Simulation summary

Within PBEsol+DMFT, ReTiSeTe3 (P3m1, trigonal) is found to have an electronic heat capacity coefficient γ of 8.490 mJ/(mol K²).
AuNiP (P4/nmm) was studied in PBEsol+DMFT, where its electronic heat capacity coefficient γ equals 5.250 mJ/(mol K²).
Within PBEsol+DMFT, CsCl-type cobalt monosilicide (CoSi) (+1% uniaxial strain along [111]) is found to have an electronic heat capacity coefficient γ of 6.486 mJ/(mol K²). When unstrained CoSi (P213) is measured, the Sommerfeld coefficient is 1.3 mJ/(mol K²).
Within PBEsol+DMFT, NiPtSi (P4/nmm) is found to have an electronic heat capacity coefficient γ of 0.777 mJ/(mol K²).
Within PBEsol+DMFT, Ti3GeO (Cmcm, orthorhombic) is found to have an electronic heat capacity coefficient γ of 7.815 mJ/(mol K²).
Within PBEsol+DMFT, Pt7Ti (I4/mmm, tetragonal) is found to have an electronic heat capacity coefficient γ of 17.808 mJ/(mol K²).
Within PBEsol+DMFT, VNbCSn (P-3m1, trigonal) is found to have an electronic heat capacity coefficient γ of 6.096 mJ/(mol K²).
Ti5Si (Cmmm, orthorhombic) (at 5 GPa) was studied in PBEsol+DMFT, where its electronic heat capacity coefficient γ equals 17.652 mJ/(mol K²).
Cu2GdO4 (I41/a, tetragonal) was studied in PBEsol+DMFT, where its electronic heat capacity coefficient γ equals 17.535 mJ/(mol K²).
SnNbHf2S8 (P2/m, monoclinic) was studied in PBEsol+DMFT, where its electronic heat capacity coefficient γ equals 9.94 mJ/(mol K²).
Within PBEsol+DMFT, titanium (Ti) (Pm-3n, cubic) is found to have an electronic heat capacity coefficient γ of 11.90 mJ/(mol K²). Measurements on Ti (P63/mmc) find a Sommerfeld coefficient of 3.38 mJ/(mol K²).
PtNi5Co10 (Immm, orthorhombic) was studied in PBEsol+DMFT, where its electronic heat capacity coefficient γ equals 341.3 mJ/(mol K²).
Within PBEsol+DMFT, Ir4Fe3 (I4/mmm, tetragonal) is found to have an electronic heat capacity coefficient γ of 54.509 mJ/(mol K²).
Within PBEsol+DMFT, HfNiGe (Pnma) is found to have an electronic heat capacity coefficient γ of 1.221 mJ/(mol K²).
Within PBEsol+DMFT, Fe6Si3N2 (R-3m) (at 6 GPa) is found to have an electronic heat capacity coefficient γ of 91.53 mJ/(mol K²).
Within PBEsol+DMFT, the (0001) surface of Zn3Au3Ti (R-3, rhombohedral) (12.0 Å film) is found to have an electronic heat capacity coefficient γ of 12.033 mJ/(mol K²).
Within PBEsol+DMFT, Al3Fe2Ca (P4/mmm, tetragonal) (+2.25% shear strain between [110] and [001]) is found to have an electronic heat capacity coefficient γ of 64.32 mJ/(mol K²).
V2GaC (P63/mmc) (-1% biaxial strain in the (0001) plane) was studied in PBEsol+DMFT, where its electronic heat capacity coefficient γ equals 6.492 mJ/(mol K²).
Within PBEsol+DMFT, TiNb4C3 (P63/mmc, hexagonal) (at 16 GPa) is found to have an electronic heat capacity coefficient γ of 17.096 mJ/(mol K²).
Within PBEsol+DMFT, a (101) slab of Ni4Co2Zr (about 11 Å thick (on the ordered crystal's own axes), with Pt for the outermost Ni) is found to have an electronic heat capacity coefficient γ of 71.54 mJ/(mol K²).
Within PBEsol+DMFT, Ni5CoS8 (F-43m, cubic) is found to have an electronic heat capacity coefficient γ of 31.64 mJ/(mol K²).
Within PBEsol+DMFT, Co3Ge (Pm-3m, cubic) is found to have an electronic heat capacity coefficient γ of 32.712 mJ/(mol K²).
Within PBEsol+DMFT, FeMn2B2 (P4/mbm, tetragonal) is found to have an electronic heat capacity coefficient γ of 63.70 mJ/(mol K²).
Within PBEsol+DMFT, MnCaBa2O6 (Fm-3m, cubic) is found to have an electronic heat capacity coefficient γ of 40.97 mJ/(mol K²).